Simulation summary

With r²SCAN+rVV10, we obtain for La2SbAs (R-3m) a unit-cell volume (hexagonal axes) of 384.4 Å³, a number of formula units Z of 3 and a volume per atom of 32.03 Å³.
With DFT (r2SCAN), we obtain for the calcium rhodium silicide CaRhSi2 (Cmcm) a unit-cell volume (Z = 4) of 290.2 Å³.
With r²SCAN+rVV10, we obtain for the copper tin telluride Cu4SnTe4 (P-1) a unit-cell volume of 1768 Å³ and a number of formula units Z of 8.
Calculations on α-CoV2O6 (C2/m) with r²SCAN+U+rVV10 yield a unit-cell volume (18 atoms) of 194.2 Å³.
Calculations on GeSi5C6 (Pmm2) with DFT (r2SCAN) yield a unit-cell volume (12 atoms) of 127.0 Å³.
With r²SCAN+rVV10, we obtain for Cr2SeSBr2 (Pmm2) a unit-cell volume of 137.5 Å³ and a number of atoms in the cell of 6.
Calculations on P2Cl4 (P-1) with r²SCAN+D4 yield a unit-cell volume of 167.1 Å³ and a number of formula units Z of 1.
With DFT (r2SCAN), we obtain for the potassium rhodium selenide KRhSe2 (P-3m1) a unit-cell volume of 92.49 Å³, a number of formula units Z of 1 and a volume per atom of 23.12 Å³.
With r²SCAN+rVV10, we obtain for intermetallic Pt3In2Bi (P6/mmm) a unit-cell volume of 126.7 Å³, a number of formula units Z of 1 and a volume per atom of 21.12 Å³.
With r²SCAN+rVV10, we obtain for the potassium molybdenum selenide K2MoSe4 (P21/m) a unit-cell volume (14 atoms) of 428.7 Å³ and a volume per atom of 30.62 Å³.
Calculations on intermetallic MnFeNi (Pmmm) with MEAM (force field) yield a unit-cell volume of 70.70 Å³, a number of formula units Z of 2 and a volume per atom of 11.78 Å³.
With r²SCAN+D3(BJ), we obtain for SbCl5 (P21/c) a unit-cell volume (48 atoms) of 1315 Å³.
With DFT (r2SCAN), we obtain for YAlSi (Cmcm) a unit-cell volume (Z = 4) of 235.0 Å³.
Calculations on intermetallic Ca2LuRh2 (Immm) with DFT-PBE yield a unit-cell volume (10 atoms) of 238.0 Å³ and a volume per atom of 23.80 Å³.
Calculations on the chromium aluminum nitride Cr4AlN3 (P63/mmc) with DFT (r2SCAN) yield a unit-cell volume of 168.0 Å³ and a number of formula units Z of 2.
With BLYP, we obtain for CdZn3O4 (P-4m2) a unit-cell volume of 109.5 Å³ and a number of formula units Z of 1.
Calculations on Hf2CN (I41/amd) with DFT (r2SCAN) yield a unit-cell volume (16 atoms) of 192.5 Å³.
With vdW-DF2, we obtain for intermetallic Sr2RhAl (R3m) a unit-cell volume (hexagonal axes, 12 atoms) of 409.5 Å³.
Calculations on intermetallic SrPt2Al (R-3m) with DFT (LDA) yield a unit-cell volume (hexagonal axes) of 251.3 Å³ and a number of atoms in the cell of 12.
Calculations on the cesium calcium tin oxide Cs2CaSnO4 (P1) with DFT-PBEsol yield a unit-cell volume of 414.8 Å³ and a number of formula units Z of 3.
With PET-OMat-S (machine-learned potential), we obtain for intermetallic LaCo3Al2 (P6/mmm) a unit-cell volume (6 atoms) of 93.47 Å³.
Calculations on delafossite CuScO2 (R-3m) with rigid-ion Morse (force field) yield a unit-cell volume (hexagonal axes) of 152.7 Å³ and a number of formula units Z of 3.
With optB86b-vdW, we obtain for tetragonal Nb5Ge3 a unit-cell volume of 530.2 Å³, a number of formula units Z of 4 and a volume per atom of 16.57 Å³.
With DFT-PBEsol, we obtain for GaCuSSe (I212121) a unit-cell volume (16 atoms) of 316.8 Å³.
With PBE+D3(BJ), we obtain for VMn2SbTe5 (P3m1) a unit-cell volume of 227.3 Å³, a number of atoms in the cell of 9 and a volume per atom of 25.25 Å³.
With r²SCAN+U, we obtain for the cobalt gallium molybdenum oxide CoGa7Mo8O32 (Fmm2) a unit-cell volume of 2022 Å³, a number of formula units Z of 4 and a volume per atom of 10.53 Å³.
With MS2, we obtain for half-Heusler CoZrSb a unit-cell volume (12 atoms) of 220.3 Å³.
With hybrid DFT (HSE06), we obtain for In4AsP3 (Pm-3m) a unit-cell volume (8 atoms) of 169.4 Å³.
Calculations on Ca2ZnTe3 (P-3m1) with DFT-PBEsol yield a unit-cell volume (6 atoms) of 169.9 Å³.
Calculations on Pb7Bi4Se13 (C2/m) with vdW-DF-cx yield a unit-cell volume (48 atoms) of 1383 Å³ and a volume per atom of 28.81 Å³.
With hybrid DFT (HSE06), we obtain for the barium dysprosium sulfide BaDy2S4 (Pnma) a unit-cell volume of 717.9 Å³ and a number of atoms in the cell of 28.
With r²SCAN+rVV10, we obtain for Cd4MnIn2Te8 (I-4m2) a unit-cell volume (Z = 2) of 1030 Å³.